At the r2SCAN level, Al2AuPt9 (P4/mmm, No. 123) shows a DOS at EF with SOC of 0.95 per eV per atom.

According to r2SCAN, Zn4Au3PdSr2 (P-4m2, No. 115) has a DOS at EF with SOC of 0.42 per eV per atom.

According to r2SCAN, ZnPt2Ti3 (Pmma, No. 51) has a DOS at EF with SOC of 0.41 per eV per atom and a cohesive energy including spin-orbit coupling of 5.04 eV per atom.

At the r2SCAN level, Ir11Mg6B6 (Pmmm, No. 47) shows a DOS at EF with SOC of 0.18 per eV per atom and a cohesive energy including spin-orbit coupling of 5.62 eV per atom.

According to r²SCAN+rVV10, TaTe4 (tantalum tetratelluride) (P4/ncc, No. 130) has a DOS at EF with SOC of 0.15 per eV per atom.

According to r2SCAN, Pd3PtAs8 (R-3) has a DOS at EF with SOC of 0.08 per eV per atom.

According to r2SCAN, Sn2InSc3 (C2/c, No. 15) has a DOS at EF with SOC of 0.76 per eV per atom.

According to r²SCAN+rVV10, Tl2MnU2Se6 (C2/m) has a DOS at EF with SOC of 0.23 per eV per atom.

According to r2SCAN, CuPt2Mo (P4/mmm, No. 123) has a DOS at EF with SOC of 0.53 per eV per atom.

According to r2SCAN, SnGa2Ag9 (P4/mmm, No. 123) has a DOS at EF with SOC of 0.31 per eV per atom.

According to r2SCAN, SnIn4Ag2 (Cm, No. 8) has a DOS at EF with SOC of 0.40 per eV per atom.

According to r2SCAN, Ca2MgPt4Ge3 (P-4m2) has a DOS at EF with SOC of 0.56 per eV per atom.